First-principles data

Within DFT (r2SCAN), barium strontium rhenium oxide (Ba2SrReO6) in I4/m, no. 87 is found to have a cell volume V of 313.7 Å³, a number of formula units Z of 2 and a volume per atom of 15.68 Å³.